compound & space group & functional & lowest zone-center optical phonon frequency (negative if imaginary) [cm^-1] \\
\hline
LaAl2Si2 & P-3m1 & DFT (r2SCAN) & 135.0 \\